First-principles data

SnTaF<sub>7</sub> (P2<sub>1</sub>/m) by r²SCAN → cell volume V (18 atoms) 247.0 Å³
In<sub>5</sub>AlN<sub>6</sub> (R3) by GGA-PBEsol → unit-cell volume (hexagonal axes) 522.6 Å³, number of atoms in the cell 36
Ta<sub>3</sub>PdZn<sub>2</sub> (P4/mmm) by r²SCAN-L → unit-cell volume (6 atoms) 96.18 Å³, volume per atom 16.03 Å³
In<sub>5</sub>As<sub>3</sub>Te<sub>3</sub> (Pmm2) by HSE → unit cell volume 353.8 Å³, number of formula units Z 1
rhombohedral LaFeO<sub>3</sub> by r²SCAN (remark: doubtful) → unit cell volume (hexagonal axes) 366.5 Å³, number of atoms in the cell 30
Ti3Ta6Mo2W (Immm) by r²SCAN → volume of the conventional unit cell (Z = 2) 411.4 Å³, volume per atom 17.14 Å³
K<sub>4</sub>Pt<sub>2</sub>SeS<sub>3</sub> (C2) by r²SCAN+SOC → volume of the unit cell (20 atoms) 498.4 Å³
spinel LiNi<sub>2</sub>O<sub>4</sub> by r²SCANh → unit cell volume 508.5 Å³, number of formula units Z 8
Li<sub>4</sub>PtGaO<sub>6</sub> (C2) by r²SCAN → unit cell volume (Z = 2) 213.8 Å³
Zr3Rh4Ni (P4/mmm) by r²SCAN → cell volume 130.2 Å³, number of atoms in the cell 8, volume per atom 16.28 Å³
Cs2TiI6 double perovskite by PET-OMAD-S (machine-learned potential) → cell volume V 1447 Å³, number of atoms in the cell 36
Zn<sub>2</sub>STe (I-42d) by PET-MAD-S 1.6+D3(BJ) (machine-learned potential) → cell volume 372.2 Å³, number of formula units Z 4
SrZrP<sub>2</sub> (R-3m) by r²SCAN → volume of the unit cell (hexagonal axes, Z = 3) 277.4 Å³
ZnScBi (P4/nmm) by MACE-MPA-0 (machine-learned potential) (remark: doubtful: it relaxed to a cell whose proportions differ from the given one's by over 8%) → unit cell volume (Z = 2) 141.1 Å³
BaSrLuAsO<sub>6</sub> (F-43m) by r²SCAN → cell volume 522.3 Å³, number of atoms in the cell 40
HfS<sub>2</sub> (Fm-3m) by GGA-PBEsol → cell volume V 233.6 Å³, number of atoms in the cell 12
MgHg<sub>3</sub>STe<sub>3</sub> (Amm2) by optPBE-vdW → volume of the unit cell 545.2 Å³, number of formula units Z 2
UNpCl<sub>6</sub> (R-3) by r²SCAN+U → unit cell volume (hexagonal axes) 761.8 Å³, number of formula units Z 3, volume per atom 31.74 Å³
SrNiPd<sub>4</sub>As<sub>3</sub> (Cmcm) by r²SCAN → cell volume 636.8 Å³, number of formula units Z 4
PdSe6I2 (P-1) by rev-vdW-DF2 → unit-cell volume 253.0 Å³, number of formula units Z 1
TiNi<sub>2</sub>Si<sub>2</sub> (P4/mbm) by SOGGA11 → unit cell volume (10 atoms) 131.5 Å³
ThRh3 (Pm-3m) by r²SCAN+rVV10 → unit cell volume 68.24 Å³, number of atoms in the cell 4, volume per atom 17.06 Å³
ZrMoC<sub>2</sub> (P-6m2) by PW91 → cell volume (4 atoms) 45.94 Å³, volume per atom 11.49 Å³
NaAlS<sub>2</sub> (P-3m1) by SevenNet-0+D3(BJ) (machine-learned potential) → unit cell volume (Z = 1) 69.52 Å³